Computed values

r2SCAN+rVV10 gives PH4At (space group P4/nmm) a hole effective mass in the ab plane of 1.5 m₀ and an effective mass of holes in the c direction of 1.5 m₀.